Crystal & Symmetry & System & Functional & Mobility of electrons at 600 K by AMSET [cm²/(V s)] & Mobility of electrons at 600 K by AMSET along the second-best axis [cm²/(V s)] & Share of polar phonons in the pure crystal's scattering of electrons at 600 K [%] & Rate at which polar phonons scatter electrons in the pure crystal at 600 K [per ps] & Mobility with 10¹⁹ electrons per cm³ at 600 K by AMSET [cm²/(V s)] & Conductivity with 10¹⁹ electrons per cm³ at 600 K by AMSET [S/cm] \\
\hline
Sr₂Bi₂Te₅ & P3̄m1, #164 & temperature: 600, bands: hse06, carriers: electrons, doping: 19 & AMSET without the carriers' screening of phonons (r2SCAN's bands fitted to HSE06's, without spin-orbit coupling) & 36 & 48 & 98 & 149.9 & 31 & 49 \\